First-principles data

[DFT (PBEsol)] cubic IrV7 (Im-3m): unit-cell volume = 207.2 Å³, number of atoms in the cell = 16, volume per atom = 12.95 Å³
[r2SCAN meta-GGA] LiAgTe (Cmme): unit-cell volume = 324.4 Å³, number of atoms in the cell = 12, volume per atom = 27.03 Å³
[r2SCAN-L] D022 Al3Nb: unit-cell volume = 125.3 Å³, number of formula units Z = 2
[r2SCAN+rVV10] Ca2LiGa3Al4 (P-4m2): unit-cell volume = 197.4 Å³, number of atoms in the cell = 10
[r2SCAN+rVV10] Si3S4 (I-4): unit-cell volume (Z = 10) = 1530 Å³, volume per atom = 21.85 Å³
[r2SCAN meta-GGA] cubic Ta4InSe8 (F-43m): unit-cell volume (52 atoms) = 1184 Å³, volume per atom = 22.77 Å³
[DFT (PBEsol)] monoclinic Au2Pd6V (C2/m): unit-cell volume = 267.1 Å³, number of atoms in the cell = 18
[Stillinger-Weber (force field)] Hg2SeTe (P3m1): unit-cell volume = 123.3 Å³, number of formula units Z = 1
[PET-MAD-S 1.6 (machine-learned potential)] tetragonal GaLiS2 (I-42d): unit-cell volume = 320.0 Å³, number of atoms in the cell = 16, volume per atom = 20.00 Å³
[DFT (PBE)] 6R-PbI2: unit-cell volume (hexagonal axes) = 447.4 Å³, number of formula units Z = 3
[SevenNet-0 (machine-learned potential)] trigonal ZnMgPI (P3m1): unit-cell volume = 119.5 Å³, number of atoms in the cell = 4
[r2SCAN meta-GGA] rhombohedral Fe8HfSc3 (R3m): unit-cell volume (hexagonal axes) = 522.0 Å³, number of formula units Z = 3
[DFT (PBEsol)] rhombohedral InAl3AsSb3 (R3m): unit-cell volume (hexagonal axes) = 692.2 Å³, number of formula units Z = 3, volume per atom = 28.84 Å³
[r2SCAN meta-GGA] monoclinic HfCu2Ba2S5 (C2/m): unit-cell volume = 444.6 Å³, number of formula units Z = 2, volume per atom = 22.23 Å³
[r2SCAN meta-GGA] tetragonal Bi3Ba7O2 (I4/mmm): unit-cell volume = 853.7 Å³, number of atoms in the cell = 24, volume per atom = 35.57 Å³
[r2SCAN+rVV10] AuCu3-type Pd3Lu: unit-cell volume (Z = 1) = 65.94 Å³
[r2SCAN+rVV10] Y6Al3O (Cmc21): unit-cell volume (Z = 4) = 1015 Å³
[r2SCAN meta-GGA] monoclinic Sn5ZnSr (Cc): unit-cell volume = 906.1 Å³, number of formula units Z = 4
[DFT (PBE)] monoclinic Al11CoMg17 (Cm): unit-cell volume = 1134 Å³, number of formula units Z = 2
[MACE-MPA-0 (machine-learned potential)] NaLiBe2As2 (P-3m1): unit-cell volume = 103.2 Å³, number of formula units Z = 1, volume per atom = 17.19 Å³
[r2SCAN+rVV10] rhombohedral NiSrF6 (R-3m): unit-cell volume (hexagonal axes, 24 atoms) = 283.9 Å³, volume per atom = 11.83 Å³
[r2SCAN meta-GGA] trigonal BiLi3N2 (P-3m1): unit-cell volume = 64.56 Å³, number of formula units Z = 1
[PET-MAD-S 1.6 (machine-learned potential)] cubic Ru4ZrHf3Sb4 (P-43m): unit-cell volume = 250.2 Å³, number of atoms in the cell = 12
[optB86b-vdW] monoclinic NbS2Cl2 (C2/m): unit-cell volume = 431.6 Å³, number of formula units Z = 4
[HSEsol] ZrGa7 (Fm-3m): unit-cell volume (32 atoms) = 551.7 Å³, volume per atom = 17.24 Å³
[r2SCAN+SOC] orthorhombic AlTaB (Cmcm): unit-cell volume = 149.1 Å³, number of formula units Z = 4
[r2SCAN meta-GGA] hexagonal SnGaAg6 (P-6m2): unit-cell volume (Z = 1) = 143.4 Å³, volume per atom = 17.92 Å³
[r2SCAN meta-GGA] trigonal Al4SnCo7 (P-3m1) (remark: doubtful): unit-cell volume (Z = 1) = 148.7 Å³, volume per atom = 12.39 Å³
[optB88-vdW] Zn2SeS (Pmn21): unit-cell volume (8 atoms) = 178.3 Å³
[DFT (PBEsol)] rhombohedral NbLiO3 (R3m): unit-cell volume (hexagonal axes) = 184.6 Å³, number of formula units Z = 3
[DFT (PBE)] tetragonal SnNi2Er4Tm (I4/mcm): unit-cell volume = 760.0 Å³, number of atoms in the cell = 32, volume per atom = 23.75 Å³
[r2SCAN+rVV10] orthorhombic Tl3AuPd2 (Cmmm): unit-cell volume = 264.7 Å³, number of atoms in the cell = 12